Calculated properties

C5H5O3N (P-1) / r2SCAN+rVV10 / N-site Vzz 11.3 ×10²¹ V/m² / (Vxx − Vyy)/Vzz at the N site 0.83 / N quadrupolar coupling constant CQ (absolute value) 5.58 MHz / highest zero-field quadrupole resonance frequency of the N nuclei 5.34 MHz
CaMnIrSi2 (I-4m2) / r²SCAN / Si-site Vzz 1.31 ×10²¹ V/m² / (Vxx − Vyy)/Vzz at the Si site 0.87